Crystal; Space group; Theory; Result
zinc-blende CdS; F-43m; DFT (LDA); unit-cell volume (8 atoms) 190.8 Å³
CaMg2Pd2; I4/mmm; DFT-r2SCAN; unit cell volume (Z = 2) 208.3 Å³
SrRbI3; Cmcm; DFT-r2SCAN; unit-cell volume (20 atoms) 922.2 Å³
CsI3; R-3m; DFT-r2SCAN; "unit cell volume (hexagonal axes) 584.8 Å³; number of atoms in the cell 12; volume per atom 48.73 Å³"